Calculated properties

With DD-RSH-CAM, we obtain for a N vacancy (VN) in YAl3N4 [Cm, No. 8] (2a site at (0.57, 0, 0.27)) (remark: further charges may be stable) a zero-phonon line (ZPL) for electron capture at q = +2 of 2.43 eV, an E_rel (e⁻ capture at q = +2) of 0.80 eV, an average vibrational quantum for electron capture by a centre of charge +2 of 50 meV, a lower bound on the electron–phonon coupling strength (Huang–Rhys S) for electron capture at defect charge +2 of 15.9, a classical electron capture barrier for charge state +2 of 0.82 eV and an emission maximum assuming radiative electron capture by a center of charge +2 of 1.63 eV. Calculations on a Ge antisite on the Cd site (GeCd) in Cd2GeSiAs4 [I-4, No. 82] (2a site at (0, 0, 0)) with r²SCAN+rVV10 with HSE06 band edges yield a zero-phonon line (ZPL) for electron capture at q = +2 of 0.53 eV, an E_rel (e⁻ capture at q = +2) of 0.16 eV, an average vibrational quantum for electron capture by a centre of charge +2 of 23 meV, a lower bound on the electron–phonon coupling strength (Huang–Rhys S) for electron capture at defect charge +2 of 6.8, a classical electron capture barrier for charge state +2 of 0.22 eV and an emission maximum assuming radiative electron capture by a center of charge +2 of 0.37 eV.